Simulation summary

With r²SCAN, we obtain for Mg2ZnF6 (space group P42/mnm) a crystal density of 3.80 g/cm3, an energy relative to the most stable decomposition products of 1 meV atom⁻¹ and an E_coh of 4.55 eV atom⁻¹. With GGA-PBEsol, we obtain for wulfenite (PbMoO4) (space group I41/a) a crystal density of 6.917 g/cm3, a mean nearest-neighbour distance of 1.915 angstrom, a cell parameter a of 5.429 angstrom, a c lattice constant of 11.96 angstrom and a mean bond length between the Pb site and its 8 nearest neighbours of 2.603 angstrom. Experimentally, it has a density of 6.92 g/cm³ (293 K) and a = 5.41, c = 12.08 Å. With r²SCAN, we obtain for KReCl6 (space group P42/m) a crystal density of 3.21 g/cm3, an energy relative to the most stable decomposition products of 42 meV atom⁻¹, an E_coh of 3.19 eV atom⁻¹ and a N(EF) of 0.50 per eV per atom. Calculations on zinc-blende AlP (space group F-43m) with r2SCAN+rVV10 yield a crystal density of 2.35 g/cm3, an energy relative to the most stable decomposition products of -561 meV atom⁻¹ and an E_coh of 4.37 eV atom⁻¹. When it is measured, the density is 2.42 g/cm³ (zincblende, 298 K) and the cohesive energy is 4.26 eV per atom. With r²SCAN, we obtain for TbNiPdP2 (space group I-4m2) a crystal density of 8.40 g/cm3, an energy relative to the most stable decomposition products of 66 meV atom⁻¹ and a N(EF) of 0.27 per eV per atom. Calculations on Y4H5 (space group P-42m) with r²SCAN yield a crystal density of 4.25 g/cm3, an energy relative to the most stable decomposition products of 25 meV atom⁻¹, an E_coh of 3.77 eV atom⁻¹ and a N(EF) of 0.25 per eV per atom. With GGA-PBE, we obtain for La2BC2 (space group I4/mmm) a crystal density of 5.98 g/cm3, an energy relative to the most stable decomposition products of 2 meV atom⁻¹, an E_coh of 6.38 eV atom⁻¹ and a N(EF) of 0.30 per eV per atom. With GGA-PBEsol, we obtain for Sc2O2Se (space group P-3m1) a crystal density of 4.76 g/cm3. Calculations on BaMg2Si2 (space group I4/mmm) with r²SCAN yield a crystal density of 3.37 g/cm3, an energy relative to the most stable decomposition products of -9 meV atom⁻¹, an E_coh of 3.36 eV atom⁻¹ and a N(EF) of 0.15 per eV per atom. Calculations on CaLa3Bi3Te (space group Pm-3m) with r²SCAN yield a crystal density of 6.99 g/cm3, an energy relative to the most stable decomposition products of 88 meV atom⁻¹, an E_coh of 4.25 eV atom⁻¹ and a N(EF) of 0.16 per eV per atom. Calculations on Tl2CdSe2 (space group P-4m2) with r2SCAN+rVV10 yield a crystal density of 7.86 g/cm3 and an E_coh of 2.79 eV atom⁻¹. Calculations on LiBi3O4Br2 (space group Amm2) with optB86b-vdW yield a crystal density of 7.49 g/cm3 and an energy relative to the most stable decomposition products of -41 meV atom⁻¹. Calculations on CrVO4-type iron vanadate with r²SCAN yield a crystal density of 3.99 g/cm3, an energy relative to the most stable decomposition products of 12 meV atom⁻¹ and an E_coh of 5.60 eV atom⁻¹. When FeVO4 (P-1) is measured, the density is 3650 kg/m³. With r2SCAN+rVV10, we obtain for V2SeS (space group P-6m2) a crystal density of 5.25 g/cm3, an energy relative to the most stable decomposition products of 18 meV atom⁻¹ and an E_coh of 5.09 eV atom⁻¹. Calculations on Cr5V3O16 (space group P1) with r2SCAN+U yield a crystal density of 4.74 g/cm3, an energy relative to the most stable decomposition products of 35 meV atom⁻¹ and a N(EF) of 0.11 per eV per atom. With r²SCAN, we obtain for PaZrIr6 (space group P4/mmm) a crystal density of 19.01 g/cm3, an E_coh of 7.70 eV atom⁻¹ and a N(EF) of 0.476 per eV per atom.